Formula & Space group & Functional & Result \\
\hline
InAsTe3 & P21/m, no. 11 & r²SCAN+rVV10 & ΔE_hull 25 meV/atom; cohesion energy 2.84 eV/atom; DOS at the Fermi level 0.02 per eV per atom; band value of the electronic specific heat coefficient 0.25 mJ/(mol K²); mass density 6.32 g/cc; heat of formation with spin-orbit effects included -0.190 eV/atom \\
Rh2Zn & C2/m, no. 12 & DFT-r2SCAN & ΔE_hull 75 meV/atom; cohesion energy 4.33 eV/atom; DOS at the Fermi level 0.90 per eV per atom; band value of the electronic specific heat coefficient 6.36 mJ/(mol K²); mass density 11.02 g/cc \\
Sr2Ca2Cu3GaO9 & Ima2, no. 46 & DFT-r2SCAN & ΔE_hull 15 meV/atom; cohesion energy 4.92 eV/atom; DOS at the Fermi level 0.16 per eV per atom; band value of the electronic specific heat coefficient 6.6 mJ/(mol K²); mass density 5.17 g/cc \\
ordered YW0.5Mo0.5 & P4mm, no. 99 & PBEsol+DMFT & electronic specific heat coefficient 4.514 mJ/(mol K²) \\
Cu2Co2In3Sn & Pmm2 & PBEsol+DMFT & electronic specific heat coefficient 45.096 mJ/(mol K²) \\
YRu2Si2 & I4/mmm, no. 139 & r²SCAN, harmonic & ratio of upper to lower edge energy of the lowest-energy phonon gap with the r2SCAN meta-GGA (taken as 1 if gapless) 1.4; zero-point energy (r2SCAN) 44.9 meV/atom; r²SCAN-calculated S_vib at 298 K 129.5 J/(mol K) \\
W2Rh5Pt & Amm2, no. 38 & DFT-r2SCAN & ΔE_hull 6 meV/atom; cohesion energy 6.38 eV/atom; DOS at the Fermi level 0.78 per eV per atom; band value of the electronic specific heat coefficient 14.72 mJ/(mol K²); mass density 15.71 g/cc; heat of formation with spin-orbit effects included -0.272 eV/atom \\
Co2Zn & I4/mmm, no. 139 & DFT-r2SCAN & ΔE_hull 50 meV/atom; cohesion energy 3.63 eV/atom; DOS at the Fermi level 0.52 per eV per atom; band value of the electronic specific heat coefficient 3.69 mJ/(mol K²); mass density 8.77 g/cc \\